Computed values

Compound	Symmetry	Method	Result
SrAg2SnGe (strontium silver tin germanide)	Imm2, #44	PET-OMat-S (machine-learned potential)	unit-cell volume 241.3 Å³; number of atoms in the cell 10
RbAgFe2Br8 (rubidium silver iron bromide)	P-3, #147	r2SCAN+U+rVV10	unit-cell volume 370.7 Å³; number of atoms in the cell 12
Mg2CdZn2S5	I-4m2	DFT-LDA	volume of the conventional unit cell 425.6 Å³; number of formula units Z 2; volume per atom 21.28 Å³
Ag2PdO2	Immm	r²SCAN	cell volume V (Z = 2) 136.2 Å³
Sc2ZrRu3Si3 (scandium zirconium ruthenium silicide)	Amm2, #38	LAK	unit-cell volume (Z = 2) 287.9 Å³
NaTlO2 (sodium thallium oxide)	R-3m, #166	r²SCAN	unit cell volume (hexagonal axes, 12 atoms) 160.9 Å³; volume per atom 13.41 Å³
intermetallic Sc4PtNi2In	R-3m, #166	GGA-PBEsol	unit cell volume (hexagonal axes) 418.7 Å³; number of formula units Z 3
hexagonal close-packed technetium	-	r2SCAN+rVV10	volume of the conventional unit cell 28.20 Å³; number of atoms in the cell 2; volume per atom 14.10 Å³
HfO(C2O4)	C2/c, #15	r2SCAN+rVV10	unit cell volume 391.7 Å³; number of atoms in the cell 32; volume per atom 12.24 Å³
Fr2ZnFe(CN)6	Fm-3m	r²SCAN	cell volume 1116 Å³; number of atoms in the cell 64; volume per atom 17.44 Å³
Ni2HfSi (nickel hafnium silicide)	Pmma, #51	MACE-MPA-0 (machine-learned potential)	unit cell volume 108.6 Å³; number of formula units Z 2
Li2CuGe	F-43m	GGA-PBE	volume of the unit cell 212.9 Å³; number of formula units Z 4
intermetallic Zr8Pt2CuNi	I4/mmm, #139	GGA-PBEsol	unit cell volume (24 atoms) 454.6 Å³
PtCd4	I4/m	PET-OMat-S (machine-learned potential)	conventional cell volume (Z = 2) 197.5 Å³; volume per atom 19.75 Å³
SmSF	P4/nmm, #129	SevenNet-l3i5 (machine-learned potential)	volume of the unit cell 105.0 Å³; number of formula units Z 2; volume per atom 17.50 Å³
Bi2CuIrO6	P-1	r2SCAN+U	unit cell volume (Z = 2) 252.0 Å³